First-principles data

Q: What does PBE0 with 50% exact exchange give for Sr3CaB8O16 (P1) (share: 50)?
A: The band gap by PBE0 with 50% exact exchange is 11.52 eV.